Simulation summary

orthorhombic BaZn2As2 / DFT (r2SCAN) / Fröhlich polaron constant α of conduction electrons: 0.600 / electron polaron binding energy: 13 meV / electron polaron mass: 0.38 m₀ / hole Fröhlich parameter α_h: 0.540 / E_bind of the hole polaron: 12 meV / mean longitudinal optical phonon energy: 21 meV
ZnGaAlS4 (I-4) / DFT (r2SCAN) / size of the Ga NMR quadrupolar coupling C_Q: 2.66 MHz / position of the highest-frequency peak in the gallium NQR spectrum: 1.33 MHz / principal EFG component V_zz at the Al site: 0.037 ×10²¹ V/m² / η_Q(Al): 0.00 / size of the Al NMR quadrupolar coupling C_Q: 0.129 MHz / position of the highest-frequency peak in the aluminum NQR spectrum: 0.039 MHz
As1 Ga3 P1 Sb1 (No. 44) / DFT (PBEsol) / transverse wave speed c_T in a polycrystalline solid: 2.802 km s⁻¹ / Debye temperature from elastic constants: 322.9 K
Bi4SnS7 (Cm) / r2SCAN+rVV10 / hull distance: 49 meV/atom / cohesive energy E_c: 3.35 eV per atom / density: 6.48 g/cc / spin-orbit-corrected formation energy per atom: -0.312 eV per atom
Ho2CuGe6 (Amm2), (001) surface, ending in 2 Ge over 2 Ge and Cu / DFT (r2SCAN) / WF: 4.4 eV
Ag2 Ga1 In1 Te4 (No. 82), point defect Si_Ga, under the most favorable growth conditions for the defect / r2SCAN+rVV10 with HSE06 band edges / defect formation energy E^f for a mid-gap Fermi level: 0.57 eV
Ba2GaNbO6 (P4/mmm), -0.8% uniaxial strain along [100] / hybrid DFT (HSE06) / theoretical E_g^dir: 2.565 eV / strain energy per atom: 0.654 meV/atom / axial stress under uniaxial loading (tensile positive): -2.094 GPa
Ru2 Sc3 Zn1 (No. 123) / hybrid DFT (HSE06) / average volume per atom: 17 Å³/atom
NaTiO(AsO4) (P21/c) / DFT (r2SCAN) / hull distance: 0.0 meV/atom / cohesive energy E_c: 5.17 eV per atom / density: 3.89 g/cc
Fe6 N1 Rh3 (No. 166) / DFT (r2SCAN) / 3d orbital population per Fe atom (occupied states): 6.5 / DOS-weighted average of E − E_F over occupied Fe 3d states: -3.06 eV / 4d orbital population per Rh atom (occupied states): 8.4 / DOS-weighted average of E − E_F over occupied Rh 4d states: -2.61 eV / 2p orbital population per N atom (occupied states): 4.4 / DOS-weighted average of E − E_F over occupied N 2p states: -6.35 eV
Au5 Y3(10-10) slab (No. 189), 12.6 Å slab / N12 (remark: doubtful: it includes the strain energy of another functional's geometry) / surface energy σ: 1.3 J/m2
As2 Hf2 Ir1 Rh1 (No. 6), point defect Ge_As, 1b lattice site, (x, y, z) = (0.62, 0.5, 0.38), growth limit where this defect forms most easily / r2SCAN with HSE06 band edges / E_form at the VBM (q = 0): 0.30 eV / E_form at the VBM (q = -1): 0.32 eV